K<sub>4</sub>Y<sub>3</sub>NpS<sub>8</sub> [No. 166] | r²SCAN+rVV10 | VB effective density of states at 300 K: 1.1e+20 per cm³ | energy offset ΔE to the next same-spin valence band: 0.00 eV | depth of the opposite-spin valence-band top below the VBM: 1.77 eV
AgP<sub>3</sub>Se<sub>6</sub> [No. 5] | r²SCAN+rVV10 | shortest P–Se distance: 2.15 Å | shortest Ag–Se distance: 2.73 Å
Y<sub>2</sub>Cr<sub>3</sub>Si<sub>4</sub> [No. 14] | r²SCAN | volume per atom: 16.8 Å^3/atom
K2PdVSe4 [Fddd] | r²SCAN+rVV10 | Pd 4d projected DOS at the Fermi level (states/eV per Pd atom): 1.11 | V 3d projected DOS at the Fermi level (states/eV per V atom): 0.63 | Se 4p projected DOS at the Fermi level (states/eV per Se atom): 0.60
AgHg<sub>2</sub>GaTe<sub>4</sub> [No. 121] | WC | lowest optical phonon frequency at Γ (imaginary shown as negative): 13.79 cm-1
LiGaSnO4 [Imma] | HSE | theoretical band-gap energy: 4.52 eV
RbAu2As [Cmcm] | HSE | theoretical band-gap energy: 1.42 eV
Ba<sub>2</sub>CuZn<sub>3</sub>Sn<sub>4</sub> [No. 115] | r²SCAN | number of electrons in occupied 5p states per Ba atom: 6.0 | Ba 5p-band center vs. E<sub>F</sub> (occupied states): -13.67 eV | number of electrons in occupied 3d states per Cu atom: 9.8 | Cu 3d-band center vs. E<sub>F</sub> (occupied states): -2.76 eV | number of electrons in occupied 3d states per Zn atom: 10 | Zn 3d-band center vs. E<sub>F</sub> (occupied states): -7.56 eV